Ti$_{3}$Ir$_{2}$Pd in P4/mmm / r2SCAN meta-GGA / site moments (Pd): 0.03 μB
ScNbSi in P4/nmm / r2SCAN meta-GGA / site moments (Sc): 0.25 μB / site moments (Nb): 0.07 μB
Fr$_{5}$OsO$_{6}$ in C2/m / r2SCAN meta-GGA / site moments (Os): 0.40 μB
Co$_{5}$AuS$_{8}$ in F-43m / r2SCAN meta-GGA / site moments (Au): -0.04 μB
NaPuW$_{2}$O$_{8}$ in I-4 / r2SCAN+U / site moments (Pu): 4.48 μB
LiY2Si2 in P4/mbm / r2SCAN meta-GGA / site moments (Li): 0.06 μB / site moments (Y): 0.09 μB
CmSiO4 in I41/amd / r2SCAN meta-GGA / site moments (Cm): 6.04 μB / site moments (O): -0.12 μB
Y$_{6}$ScMg$_{5}$ in Immm / r2SCAN meta-GGA / site moments (Sc): 0.08 μB
Rb2MnF6 in Fm-3m / r2SCAN+U / site moments (Mn): 2.50 μB
Ni$_{3}$Ir$_{2}$Ga$_{3}$ in Cmmm / r2SCAN meta-GGA / site moments (Ir): 0.06 μB
Np$_{2}$Ir$_{3}$Zn in R-3m / r2SCAN meta-GGA / site moments (Np): 3.54 μB / site moments (Ir): -0.25 μB
CdNpTiO$_{6}$ in P-31c / r2SCAN+U / site moments (Np): 1.05 μB / site moments (O): -0.05 μB
TaFe2Ru in F-43m / r2SCAN meta-GGA / site moments (Ta): -0.29 μB / site moments (Ru): 0.57 μB
TlNiUS$_{3}$ in Cmcm / r2SCAN meta-GGA / site moments (Ni): -0.70 μB / site moments (U): 1.71 μB
HgPu$_{2}$F$_{7}$ in P-1 / r2SCAN+U / site moments (Pu): 4.00 μB
Rb$_{3}$Sc$_{3}$PaS$_{8}$ in R-3m / r2SCAN+rVV10 / site moments (Pa): 0.86 μB